Computed values

Calculations on Ba2ZrF8 in Pnma with DFT (r2SCAN) yield a percentage of the positive CTE contribution offset by negative-Grüneisen modes at 300 K (r2SCAN) of 1 %. Calculations on the manganese aluminum germanide MnAl2Ge in Cmcm with DFT (r2SCAN) yield a percentage of the positive CTE contribution offset by negative-Grüneisen modes at 300 K (r2SCAN) of 0.00 % and a r2SCAN full-QHA average linear CTE at 300 K of 19.4 ×10⁻⁶ K⁻¹. Calculations on the calcium platinum oxide CaPtO3 in R-3 with DFT (r2SCAN) yield a percentage of the positive CTE contribution offset by negative-Grüneisen modes at 300 K (r2SCAN) of 4 % and a r2SCAN full-QHA average linear CTE at 300 K of 5.5 ×10⁻⁶ K⁻¹.